Simulation summary

BaCuZnP2 (I-4m2) | r²SCAN | volume of the conventional unit cell (Z = 2) 201.7 Å³
Bi$_3$Sb$_3$Se$_2$STe$_6$ (Cm) | MACE-MPA-0+D3(BJ) (machine-learned potential) | volume of the conventional unit cell (Z = 2) 920.9 Å³